Simulation summary

Formula, Symmetry, Functional, Remark, Result
tetragonal Ni-Al-Sn compound Ni15Al4Sn, #123, GGA-PBE, -, unit cell volume 231.8 Å³; number of atoms in the cell 20
HfTiN, P4/nmm, BEEF-vdW, -, volume of the conventional unit cell 82.67 Å³; number of atoms in the cell 6
SnBrF, Aem2, r²SCAN+rVV10, -, cell volume V 274.4 Å³; number of formula units Z 4
tetragonal Th2BiPTe2, #115, r²SCAN, -, conventional cell volume (Z = 1) 173.7 Å³
trigonal Co-Rh-Pt compound CoRhPt, #156, r²SCAN, -, volume of the unit cell (3 atoms) 40.71 Å³
monoclinic LaInZnTe2Se, #6, HSE06, -, unit-cell volume (Z = 2) 417.0 Å³; volume per atom 34.75 Å³
tetragonal LiGa2PSe2, #119, GGA-PBEsol, -, volume of the conventional unit cell (Z = 2) 262.5 Å³
SrTiO3, I4/m, GGA-PBEsol, -, conventional cell volume (Z = 8) 556.2 Å³
SrSi2, P4332, LDA, -, unit-cell volume 266.9 Å³; number of formula units Z 4
Ta5WCo6, Immm, r²SCAN, "doubtful: a missing or small moment may come from starting with too little spin, or none", cell volume V (24 atoms) 330.5 Å³
tetragonal potassium strontium oxide (K13Sr6O6), #123, r²SCAN, -, unit cell volume 1206 Å³; number of formula units Z 1; volume per atom 48.25 Å³
rhombohedral cadmium zinc telluride (Cd3Zn4Te7), #160, SevenNet-l3i5 (machine-learned potential), -, cell volume (hexagonal axes) 1362 Å³; number of atoms in the cell 42
orthorhombic W2ZrPd4Ge2Si2, #71, HSE06, -, unit cell volume (22 atoms) 337.9 Å³
tetragonal Mg2ZnAs2P4, #111, r²SCAN, -, unit cell volume 195.4 Å³; number of atoms in the cell 9
monoclinic K2WO3S, #12, r²SCAN, -, volume of the unit cell 575.7 Å³; number of formula units Z 4
hexagonal iron cobalt phosphide (FeCoP), #189, GGA-PBE, -, unit cell volume (9 atoms) 98.01 Å³; volume per atom 10.89 Å³
monoclinic InSb3SeTe5, #6, r²SCAN+D3(BJ), -, volume of the unit cell 315.4 Å³; number of formula units Z 1; volume per atom 31.54 Å³
Sn2TeS, Pmc21, r²SCAN+rVV10, -, volume of the unit cell (8 atoms) 231.0 Å³
tetragonal Co-Au-In compound Co4Au5In, #123, GGA-PBEsol, -, unit-cell volume 148.8 Å³; number of formula units Z 1
orthorhombic strontium lead oxide (SrPbO2), #59, r²SCAN, -, cell volume 173.0 Å³; number of formula units Z 2
rhombohedral ordered Sn0.25Si0.75, #160, CHGNet 0.3.0 (machine-learned potential), -, "unit cell volume (hexagonal axes, 12 atoms) 287.0 Å³"
tetragonal Zn4TeSe3, #121, r²SCAN+rVV10, -, unit cell volume 380.3 Å³; number of formula units Z 2
rhombohedral titanium bismuth iron oxide (TiBiFe2O6), #146, MACE-MPA-0 (machine-learned potential), not the ground state, "conventional cell volume (hexagonal axes, 30 atoms) 366.1 Å³; volume per atom 12.20 Å³"
cubic BPO4, #218, r²SCAN, -, unit cell volume 468.4 Å³; number of formula units Z 6